Computed values

r2SCAN run on trigonal SnPo₂ (space group P3̄m1, trigonal) finished: total magnetic moment per formula unit = 0.00 μB
r²SCAN+rVV10 run on B2 PdBe (space group Pm-3m) finished: total magnetic moment per formula unit = 0.00 μB